r2SCAN+rVV10 run on tetragonal Rb3Pa2S5Cl2 (I4/mmm) finished: states at the Fermi level = 0.93 per eV per atom
r2SCAN run on orthorhombic Y4PuSe5 (Immm) finished: states at the Fermi level = 0.54 per eV per atom
r2SCAN run on orthorhombic HgPdRh2O6 (Cmmm) finished: states at the Fermi level = 0.46 per eV per atom
r2SCAN run on orthorhombic La3GaSn6 (Cmmm) finished: states at the Fermi level = 0.59 per eV per atom
r2SCAN run on NiAuZn (Cm) finished: states at the Fermi level = 0.39 per eV per atom
r2SCAN run on tetragonal TaWAl6 (P4/mmm) finished: states at the Fermi level = 0.40 per eV per atom
r2SCAN run on orthorhombic CaYPt2 (Amm2) finished: states at the Fermi level = 0.42 per eV per atom
r2SCAN run on monoclinic Ac2Fe2Ge2N (C2/m) finished: states at the Fermi level = 0.24 per eV per atom
r2SCAN run on orthorhombic Ta2Ni3Ir3 (Pmmm) finished: states at the Fermi level = 0.40 per eV per atom
r2SCAN run on tetragonal MnPd5Ag2 (I4/mmm) finished: states at the Fermi level = 0.71 per eV per atom
r2SCAN run on CsPt4O8 (R-3m) finished: states at the Fermi level = 0.53 per eV per atom
r2SCAN run on BaPtZn2 (R3m) finished: states at the Fermi level = 0.56 per eV per atom
r2SCAN run on orthorhombic HfMn5Al7 (Imm2) finished: states at the Fermi level = 0.53 per eV per atom
r2SCAN+rVV10 run on orthorhombic LaY2Se3 (Immm) finished: states at the Fermi level = 0.52 per eV per atom
r2SCAN run on hexagonal Li4MgGa (P6/mmm) finished: states at the Fermi level = 0.35 per eV per atom
r2SCAN run on tetragonal ordered Hf0.5Ti0.5Au2 (P4/mmm) finished: states at the Fermi level = 0.41 per eV per atom
r2SCAN run on monoclinic Hf4In5Al2 (P2/m) finished: states at the Fermi level = 0.47 per eV per atom
r2SCAN run on CaPdAl (Imma) finished: states at the Fermi level = 0.40 per eV per atom
r2SCAN run on orthorhombic Yb2Tl (Pnma) finished: states at the Fermi level = 1.45 per eV per atom
r2SCAN run on Mg2Co3Ga4 (Fmmm) finished: states at the Fermi level = 0.34 per eV per atom
r2SCAN run on orthorhombic Cr2Co5Ir (Amm2) finished: states at the Fermi level = 0.57 per eV per atom
r2SCAN run on orthorhombic SrNiGe2 (Cmcm) finished: states at the Fermi level = 0.51 per eV per atom
r2SCAN+rVV10 run on monoclinic Mn2TiSe6 (C2/m) finished: states at the Fermi level = 0.096 per eV per atom
r2SCAN+rVV10 run on CaYTe2 (R-3m) finished: states at the Fermi level = 0.42 per eV per atom
r2SCAN run on tetragonal BaAuGa2Ge (I4mm) finished: states at the Fermi level = 0.33 per eV per atom
r2SCAN run on orthorhombic Mn5Ge2 (Ibam) finished: states at the Fermi level = 0.62 per eV per atom
r2SCAN run on tetragonal Ho5Os4Ge10 (P4/mbm) finished: states at the Fermi level = 0.51 per eV per atom
r2SCAN run on rhombohedral TaNb2Mn9 (R-3m) finished: states at the Fermi level = 0.75 per eV per atom
r2SCAN run on orthorhombic ordered CuTe0.25Se0.75 (Pmn2_1) finished: states at the Fermi level = 0.70 per eV per atom
r2SCAN run on orthorhombic Mg2PdCuGa4 (Amm2) finished: states at the Fermi level = 0.23 per eV per atom
r2SCAN run on tetragonal RhCuIn2 (P4/mmm) finished: states at the Fermi level = 0.36 per eV per atom
r2SCAN run on tetragonal Mn3Ni12Ag (P4/mmm) finished: states at the Fermi level = 0.60 per eV per atom